At the r2SCAN level, europium bismuth niobium oxide (Eu2BiNbO6) (C2/m, No. 12) shows a Bader partial charge averaged over Eu sites of 1.66 e, a Bader partial charge averaged over Bi sites of 1.88 e, a Bader partial charge averaged over Nb sites of 2.78 e and a Bader partial charge averaged over O sites of -1.33 e.